crystal & space group & functional & result \\
\hline
Li₄Ta₃NbO₁₂ & R3 & DFT-r2SCAN & hole effective mass in the ab plane 3.2 m₀; hole effective mass along c 7.0 m₀ \\
monoclinic CsHSO₄ & - & DFT-r2SCAN & mh* (7° from c) 20 m₀; hole mass along the b-axis 24 m₀ \\
Ca2NF & I41/amd & DFT-r2SCAN & hole effective mass in the ab plane 0.99 m₀; hole effective mass along c 1.8 m₀ \\
PtC10N2H8Cl2F2 & P-1 & r2SCAN+rVV10 & hole effective mass at 19° from [110] 35 m₀; hole effective mass at 18° from [1−1−1] 47 m₀ \\
C14H11ClN2OS & P-1 & r2SCAN+rVV10 & hole effective mass at 2° from [110] 2.1 m₀; hole effective mass at 12° from the normal to the ab plane 26 m₀ \\
Sn(HF₂)F₃ & C2/c & r2SCAN+rVV10 & hole mass along the b-axis 5.5 m₀; effective mass of holes at 10° to the bc-plane normal 11 m₀; mh* (10° from c) 48 m₀ \\
KH₂ICl₈ & P-1 & r2SCAN+rVV10 & mh* (2° from c) 0.71 m₀; hole effective mass at 11° from [1−10] 3.5 m₀; hole effective mass at 23° from [110] 9.1 m₀ \\
HgZnS₂ & Pmc2₁ & DFT-r2SCAN & hole effective mass along the a axis 0.33 m₀; hole mass along the b-axis 1.4 m₀; hole effective mass along c 1.6 m₀ \\